Calculated properties

| formula | space group | theory | avg. Bader charge (Ba) [e] | avg. Bader charge (Pd) [e] | avg. Bader charge (Au) [e] | avg. Bader charge (In) [e] |
|---|---|---|---|---|---|---|
| BaPdAuIn | R3m, No. 160 | DFT (r2SCAN) | 1.31 | -0.74 | -0.93 | 0.36 |